[HSE06] cubic potassium sodium iridium fluoride (K2NaIrF6) (Fm-3m): computed band gap = 4.6 eV
[HISS] hexagonal tungsten nitride (WN) (P-62m), with the lattice vectors of TaN: computed band gap = 0.0 eV
[r2SCAN] AuCu3-type Pt3Pu: computed band gap = 0.0 eV [observed: band gap 0 eV (AuCu3 type, metallic, no gap)]
[r2SCAN+SOC] MgZnInSn (P3m1): computed band gap = 0.0 eV
[HSE06] monoclinic Cr22O72PRe (Pm): computed band gap = 1.0 eV
[HSE06] CsCoHfS3 (P21/m): computed band gap = 1.2 eV
[r2SCAN] tetragonal tungsten molybdenum germanide (W3MoGe) (P4/nmm): computed band gap = 0.0 eV
[N12-SX] monoclinic Si (010) surface (P2_1/m), H-capped slab of thickness 5.8 Å: computed band gap = 3.1 eV [observed: bulk Si (cubic, Fd-3m): band gap 1.12 eV (298 K)]